amorphous Y0.8Al0.2O1.5 on SiGe was studied in r²SCAN with hybrid band edges (remark: a learned potential made the glass; this method failed its lab check), where its conduction band offset (Y0.8Al0.2O1.5 relative to SiGe) equals 2.325 eV and its valence band offset (SiGe relative to Y0.8Al0.2O1.5) equals 2.889 eV.
Within r²SCAN+rVV10 with HSE06 band edges, tetragonal BaWO4(001) covered by monoclinic CuAl(001) (remark: this method failed a lab check: a barrier's change between two metals on one substrate) is found to have an n-type SBH of 0.978 eV and a p-type SBH of 5.24 eV.
Nb5Si3 on Si(001), with segregated P was studied in r²SCAN with HSE06 band edges (remark: this method failed its lab check), where its n-type SBH equals 0.41 eV and its p-type SBH equals 0.71 eV.
Within HSE06, Pt2Si(001)/Si(001) interface with Al substituted for Si (1.69×10¹⁴ per cm²) (remark: an idealized interface; the same calculation in r2SCAN failed its lab check) is found to have a Schottky barrier height for electrons, φBn of 0.53 eV and a Schottky barrier height for holes of 0.62 eV.
an IrSi/Ge(001) Schottky junction was studied in r²SCAN with HSE06 band edges, where its n-type SBH equals 0.59 eV and its p-type SBH equals 0.06 eV.
Within r²SCAN with HSE06 band edges, Mg2Er on ZnO(0001) (remark: this method failed its lab check; 4f levels left out) is found to have an n-type SBH of -0.14 eV and a p-type SBH of 2.64 eV.
a Ni2Si/InAlP2(001) Schottky junction was studied in r²SCAN with HSE06 band edges (remark: this method failed a lab check: a barrier's change between two contacts on one III–V crystal; this method failed a lab check: a barrier's change between two nitrides or other such compounds on Si or Ge), where its n-type SBH equals 1.19 eV and its p-type SBH equals 1.04 eV.
Within r²SCAN+rVV10 with HSE06 band edges, orthorhombic InPO4(011) covered by cubic HfW2(100) (remark: this method failed a lab check: a barrier's change between two metals on one substrate) is found to have an n-type SBH of 0.69 eV and a p-type SBH of 3.84 eV.
Hf0.8La0.2O1.9 on top of GaN was studied in r²SCAN with hybrid band edges (remark: a learned potential made the glass; this method failed a lab check: barrier for electrons), where its conduction band offset (Hf0.8La0.2O1.9 relative to GaN) equals 1.919 eV.
Within r²SCAN with HSE06 band edges, a MgPd/SiGe(110) Schottky junction (remark: this method failed its lab check) is found to have an n-type SBH of 0.71 eV and a p-type SBH of 0.33 eV.
Within r²SCAN+rVV10 with HSE06 band edges, an Al(110) contact to h-BN monolayer is found to have an n-type SBH of 2.523 eV and a p-type SBH of 3.098 eV.
Within r²SCAN+rVV10 with HSE06 band edges, C-type Gd2O3(110) covered by orthorhombic ScSi(001) (remark: this method failed a lab check: a barrier's change between two metals on one substrate; 4f levels left out) is found to have an n-type SBH of 1.08 eV and a p-type SBH of 4.31 eV.
Within r²SCAN with HSE06 band edges, a Zr6FeAl2/AlGaN2(0001) Schottky junction (remark: this method failed its lab check) is found to have an n-type SBH of 1.24 eV and a p-type SBH of 2.94 eV.
Within r²SCAN+rVV10 with HSE06 band edges, monolayer phosphorene on PdTe2 (remark: this method failed a lab check: a barrier's change between two contacts, against spectra) is found to have an n-type SBH of 0.797 eV and a p-type SBH of 0.720 eV.
a HfGe2/AlSb(001) Schottky junction was studied in r²SCAN with HSE06 band edges (remark: this method failed a lab check: a barrier's change between two contacts on one III–V crystal; this method failed a lab check: a barrier's change between two nitrides or other such compounds on Si or Ge), where its n-type SBH equals 1.04 eV and its p-type SBH equals 0.531 eV.
an Yb/AlGaN2(000-1) Schottky junction was studied in r²SCAN with HSE06 band edges (remark: this method failed its lab check), where its n-type SBH equals 1.52 eV and its p-type SBH equals 2.67 eV.
Hf0.9Mg0.1O1.9 on top of InSb was studied in r²SCAN with hybrid band edges (remark: a learned potential made the glass; this method failed its lab check), where its conduction band offset (Hf0.9Mg0.1O1.9 relative to InSb) equals 3.04 eV and its valence band offset (InSb relative to Hf0.9Mg0.1O1.9) equals 2.935 eV.
Within r²SCAN with HSE06 band edges, a LaZn/SiGe(110) Schottky junction (remark: this method failed its lab check) is found to have an n-type SBH of 0.68 eV and a p-type SBH of 0.35 eV.
Within r²SCAN with HSE06 band edges, a TaNi2Ga/diamond(111) Schottky junction (remark: this method failed its lab check) is found to have an n-type SBH of 4.17 eV and a p-type SBH of 1.12 eV.
Within r²SCAN+rVV10 with HSE06 band edges, cubic BaO(100) covered by hexagonal Nb2GaC(0001) (remark: this method failed a lab check: a barrier's change between two metals on one substrate) is found to have an n-type SBH of 0.00 eV and a p-type SBH of 3.23 eV.
Within r²SCAN+rVV10 with HSE06 band edges, hexagonal MoS2(0001) covered by monoclinic TaAs2(100) (remark: this method failed a lab check: a barrier's change between two metals on one substrate) is found to have an n-type SBH of 0.472 eV and a p-type SBH of 0.974 eV.
cubic LaAlO3(110) covered by cubic LaCd(110) was studied in r²SCAN+rVV10 with HSE06 band edges (remark: this method failed a lab check: a barrier's change between two metals on one substrate), where its n-type SBH equals 0.40 eV and its p-type SBH equals 4.47 eV.
an Au2Ga/InGaAs2(001) Schottky junction was studied in r²SCAN with HSE06 band edges (remark: this method failed its lab check), where its n-type SBH equals 0.10 eV and its p-type SBH equals 0.42 eV.
rhombohedral Y6WO12(10-11) covered by fcc Pt(111) was studied in r²SCAN+rVV10 with HSE06 band edges (remark: this method failed a lab check: a barrier's change between two metals on one substrate), where its n-type SBH equals 1.58 eV and its p-type SBH equals 2.84 eV.
Within r²SCAN+rVV10 with HSE06 band edges, tetragonal GeO2(110) covered by β-Mo2N(001), lattice match 2 (remark: this method failed a lab check: a barrier's change between two metals on one substrate) is found to have an n-type SBH of 1.24 eV and a p-type SBH of 2.51 eV.
LaPd3 on BAs(001) was studied in r²SCAN with HSE06 band edges (remark: this method failed its lab check), where its n-type SBH equals 1.46 eV and its p-type SBH equals 0.30 eV.
Within r²SCAN+rVV10 with HSE06 band edges, Pm-3m LaSn3(100) on Fm-3m NaF(100), fit 2 (remark: this method failed a lab check: a barrier's change between two metals on one substrate) is found to have an n-type SBH of 2.29 eV and a p-type SBH of 6.55 eV.
Within r²SCAN+rVV10 with HSE06 band edges, Cmcm NiB(111) on Pmc21 AlGaN2(010) [wurtzite (10-10)], fit 3 (remark: this method failed a lab check: a barrier's change between two metals on one substrate) is found to have an n-type SBH of 2.02 eV and a p-type SBH of 2.37 eV.
a NbIr/ZnO(000-1) Schottky junction was studied in r²SCAN with HSE06 band edges (remark: this method failed its lab check), where its n-type SBH equals 0.15 eV and its p-type SBH equals 2.34 eV.
Within r²SCAN+rVV10 with HSE06 band edges, P63/mmc Ho(10-10) on Fm-3m SrO(100) (remark: this method failed a lab check: a barrier's change between two metals on one substrate; 4f levels left out) is found to have an n-type SBH of 0.250 eV and a p-type SBH of 4.52 eV.
Pm-3m YZn(110) on Fm-3m CaO(100) was studied in r²SCAN+rVV10 with HSE06 band edges (remark: this method failed a lab check: a barrier's change between two metals on one substrate), where its n-type SBH equals 0.971 eV and its p-type SBH equals 4.34 eV.